Simulation summary

r2SCAN + spin-orbit coupling gives holes in chalcopyrite MgSiN₂ (No. 122) a peak relaxation-time-normalized power factor at 300 K of 30 ×10¹⁰ W/(m K² s), a peak relaxation-time-normalized power factor at 600 K of 55 ×10¹⁰ W/(m K² s) and a peak relaxation-time-normalized power factor at 900 K of 64 ×10¹⁰ W/(m K² s).